Computed values

formula  space group  method  result
RbCd$_{4}$P$_{2}$Bi  R-3m, #166  GGA-PBEsol  volume of the unit cell (hexagonal axes) 655.9 Å³; number of formula units Z 3
CaAu$_{4}$Cd$_{2}$  I4/mmm, #139  r²SCAN  volume of the unit cell (Z = 2) 284.8 Å³
MgRuGa  Pmmm, #47  DFT-LDA  unit-cell volume 52.28 Å³; number of atoms in the cell 3
Mg$_{2}$LiAg  Fm-3m, #225  MACE-MPA-0 (machine-learned potential)  unit cell volume (16 atoms) 296.9 Å³
lithium metathiogermanate  Cc, #9  SevenNet-0 (machine-learned potential)  unit cell volume (Z = 4) 504.1 Å³
RbSrCl3  P4/mbm, No. 127  PET-OMAD-S (machine-learned potential)  cell volume (Z = 2) 329.8 Å³; volume per atom 32.98 Å³
Mn$_{2}$TlAsTe  I4mm, #107  r²SCAN+rVV10  unit cell volume (10 atoms) 254.2 Å³
Pd$_{2}$Pt$_{7}$GaSb$_{2}$  Cmmm, #65  r²SCAN  conventional cell volume (24 atoms) 395.0 Å³
CS2  Pa-3  DFT-LDA  unit cell volume 267.9 Å³; number of atoms in the cell 12
Co$_{3}$WN$_{4}$  I-42m, #121  r²SCAN  volume of the unit cell 179.8 Å³; number of atoms in the cell 16
3R-gallium(II) selenide  -  PBE+D3(BJ)  cell volume V (hexagonal axes) 294.4 Å³; number of atoms in the cell 12
MgTlO6Br  P312  r²SCAN  unit cell volume (Z = 1) 103.7 Å³
Li$_{3}$MgIr$_{2}$Sb$_{2}$  I-42d, #122  GGA-PBE  conventional cell volume (Z = 4) 512.6 Å³; volume per atom 16.02 Å³
Mo2Co  Fm-3m  SCAN  unit-cell volume (12 atoms) 183.8 Å³; volume per atom 15.32 Å³
Mg6AuZn  I4/mmm  r²SCAN  volume of the unit cell 317.4 Å³; number of atoms in the cell 16
InAlGa2TeSe3  Cm, No. 8  rVV10  cell volume 457.7 Å³; number of atoms in the cell 16
Cu2MnGeTe4  Fmm2  SevenNet-0 (machine-learned potential)  cell volume V 907.4 Å³; number of atoms in the cell 32
CaRh$_{2}$Zn$_{2}$B  P4/mmm, #123  OFR2  unit cell volume (Z = 1) 93.49 Å³; volume per atom 15.58 Å³
antifluorite lithia  -  GGA-PBEsol  cell volume V 96.24 Å³; number of formula units Z 4; volume per atom 8.020 Å³
C$_{3}$Si$_{5}$  P3m1, #156  LAK  volume of the unit cell (8 atoms) 91.50 Å³
zinc-blende ZnSe  -  GGA-PBE  cell volume (Z = 4) 194.7 Å³
malayaite (CaSnSiO$_{5}$)  -  r²SCAN  unit cell volume 392.0 Å³; number of atoms in the cell 32
TiTa$_{2}$V$_{2}$C$_{4}$As  P6$_{3}$/mmc, #194  r²SCAN  unit cell volume (Z = 2) 224.4 Å³
Ba$_{5}$MgSc$_{2}$Mo$_{2}$O$_{15}$  Immm, #71  HSE  unit-cell volume (Z = 4) 1358 Å³